{"formula": "Mg4NiBi", "sg": "Immm, No. 71", "xc": "r2SCAN", "plasma energy ħω_p [eV]": 3.83, "r.m.s. Fermi speed [×10⁵ m/s]": 5.53, "λ × ρ0 [×10⁻¹⁶ Ω m²]": 19.5, "smallest principal plasma frequency [eV]": 3.20, "max. plasma freq. [eV]": 4.17, "resistivity–mean free path product along the best axis [×10⁻¹⁶ Ω m²]": 16.5}
{"formula": "Y4BiTeSe2", "sg": "P2/m, No. 10", "xc": "r2SCAN+rVV10", "mean atoms-in-molecules (AIM) basin volume for Y [Å³]": 16.7, "mean atoms-in-molecules (AIM) basin volume for Bi [Å³]": 41.7, "mean atoms-in-molecules (AIM) basin volume for Te [Å³]": 40.1, "mean atoms-in-molecules (AIM) basin volume for Se [Å³]": 32.5}
{"formula": "TaNb", "sg": "P2_1/m, No. 11", "xc": "r2SCAN", "elastic stiffness C46 [GPa]": 7.4}
{"formula": "SrPd2SnAs", "sg": "P4/nmm, No. 129", "xc": "r2SCAN", "real part of the relative permittivity at 633 nm": -7.4, "ε2 at 633 nm": 9.9}
{"formula": "Y4MgRu2Ag", "sg": "R-3m, No. 166", "xc": "r2SCAN", "imaginary dielectric function ε2 (interband only) at 3 eV": 11, "imaginary dielectric function ε2 (interband only) at 5 eV": 7.0}
{"formula": "Ag2Ga5", "sg": "R-3m, No. 166", "xc": "r2SCAN", "mean atoms-in-molecules (AIM) basin volume for Ag [Å³]": 18.6, "mean atoms-in-molecules (AIM) basin volume for Ga [Å³]": 17.6}
{"formula": "Y2Ru3Al", "sg": "P6_3/mmc, No. 194", "xc": "r2SCAN with spin–orbit coupling", "Y orbital magnetic moment (spin quantization axis along c) [μB]": -0.002}
{"formula": "RbTh2Se6", "sg": "Immm, No. 71", "xc": "r2SCAN+rVV10", "Th quadrupolar coupling constant CQ (absolute value) [MHz]": 915, "highest ν_NQR(Th) [MHz]": 273}
{"formula": "Ba5Nb5O14", "sg": "P2/m, No. 10", "xc": "r2SCAN", "average volume per atom [Å³ per atom]": 14.3}
{"formula": "Sc2NiRhAl4", "sg": "Amm2, No. 38", "xc": "r2SCAN", "volume-specific absorption cross-section σ_abs/V of a small sphere in H₂O (400–700 nm) [μm²/μm³]": 18, "volume-specific absorption cross-section σ_abs/V of a small sphere in H₂O (700–1350 nm) [μm²/μm³]": 5.5}
{"formula": "Ti5Si3 deposited on BeTe(001)", "xc": "r2SCAN with HSE06 band edges", "remark": "this method failed a lab check: a barrier's change between two contacts on one III–V crystal; this method failed a lab check: a barrier's change between two nitrides or other such compounds on Si or Ge", "n-type SBH [eV]": 2.02, "p-type SBH [eV]": 0.39}
{"formula": "LaPt2ZnSi", "sg": "P4/nmm, No. 129", "xc": "HSE06", "N(E) within ~0.2 eV of EF [states/eV per atom]": 0.576}
{"formula": "Y3RuB7", "sg": "Cmcm, No. 63", "xc": "r2SCAN", "Fermi-level DOS projected onto Y 4d orbitals (per eV per Y atom)": 0.47, "Fermi-level DOS projected onto Ru 4d orbitals (per eV per Ru atom)": 0.41, "Fermi-level DOS projected onto B 2p orbitals (per eV per B atom)": 0.062}
{"formula": "Cs2Tl4O7", "sg": "P-31m, No. 162", "xc": "r2SCAN", "hole eff. mass (ab plane) [mₑ]": 2.6, "c-axis hole mass mh,c [mₑ]": 3.3}
{"formula": "AgPSe2", "sg": "P2_12_12_1, No. 19", "xc": "r2SCAN+rVV10 and r2SCAN", "frequency of the most intense IR-active phonon [1/cm]": 299, "infrared intensity IIR of the strongest IR-active phonon [km/mol]": 225, "total infrared intensity [km/mol]": 527, "max. polar LO freq. [1/cm]": 382}
{"formula": "Cd6S2Se3Te", "sg": "Pm, No. 6", "xc": "r2SCAN", "a-axis length [angstrom]": 7.489, "b lattice parameter [angstrom]": 4.335, "unit-cell parameter c [angstrom]": 10.60, "density [g/cc]": 5.324, "mean distance to the closest neighbouring atom [angstrom]": 2.611, "cell angle beta (conventional cell) [deg]": 90.22}
{"formula": "a-TaAlLaSiOx (Ta:Al:La:Si = 55:25:13:7)", "xc": "r2SCAN+rVV10", "remark": "a learned potential made the glass", "mean Born effective charge (BEC) on aluminum atoms [e]": 3.13, "mean Born effective charge (BEC) on lanthanum atoms [e]": 4.36, "mean Born effective charge (BEC) on oxygen atoms [e]": -2.25, "mean Born effective charge (BEC) on silicon atoms [e]": 3.64, "mean Born effective charge (BEC) on tantalum atoms [e]": 5.66}
{"formula": "RbF(100) (Fm-3m)/BaSi2O5(100) (Pnma)", "xc": "r2SCAN+rVV10", "interface separation energy [J/m^2]": 0.476, "shortest interatomic distance across the interface [angstrom]": 2.53, "interface dipole [eV]": 0.172}
{"formula": "Sr2CaPtO6", "sg": "P21/c", "xc": "r2SCAN", "pressure shift rate of the highest-frequency vibrational mode [cm-1/GPa]": 6.9, "Grüneisen parameter of the highest-frequency mode": 1.19, "minimum mode Grüneisen parameter for frequencies at or above 50 cm-1": 0.47, "bulk modulus [GPa]": 123}
{"formula": "Ta2O5", "sg": "Pmmn, No. 59", "case": "(100) in-plane biaxial strain of +1.6%", "xc": "r2SCAN+rVV10", "strain-induced change in total energy [meV atom⁻¹]": 8.054, "average in-plane stress (σxx + σyy)/2 (tensile > 0) [GPa]": 5.627}
{"formula": "TaRh4Pt2", "sg": "P1, No. 1", "xc": "r2SCAN", "worst-axis ρ0λ [×10⁻¹⁶ Ω m²]": 23.2}
{"formula": "OsPS", "sg": "P2_1/c, No. 14", "case": "free carriers (electrons)", "xc": "HSE06 with spin–orbit coupling", "300 K Seebeck coefficient when doped to 1e+18 carriers per cubic centimeter [uV/K]": -540, "300 K Seebeck coefficient when doped to 1e+19 carriers per cubic centimeter [uV/K]": -344, "300 K Seebeck coefficient when doped to 1e+20 carriers per cubic centimeter [uV/K]": -170, "300 K Seebeck coefficient when doped to 1e+21 carriers per cubic centimeter [uV/K]": -71}
{"formula": "Pb5S2SeTe2", "sg": "I4mm", "xc": "HSE06", "remark": "doubtful: the cells may differ in a second way, such as a distortion that only some of them made, so their differences needn't come from the stated change", "d_min(Pb–first shell) [angstrom]": 2.732, "largest Pb–ligand distance in the first coordination shell [angstrom]": 3.756}
{"formula": "YbCd2Sb2", "sg": "P-3m1, No. 164", "xc": "r2SCAN with spin–orbit coupling", "remark": "The undoped crystal's own electrons and holes change the coefficient by 10 μV/K or more up to 10²¹ per cm³ at 300 K, up to 10²¹ at 600 K and up to 10²¹ at 900 K, and the second set's often at heavier doping and lower temperature too. Those values, of which some even have their sign reversed, hang on the overlap, and on giving electrons and holes the same relaxation time. r2SCAN can close a real gap", "σ/τ at zero doping and T = 300 K [×10¹⁸ per Ω m s]": 49, "σ/τ at zero doping and T = 600 K [×10¹⁸ per Ω m s]": 80, "σ/τ at zero doping and T = 900 K [×10¹⁸ per Ω m s]": 110}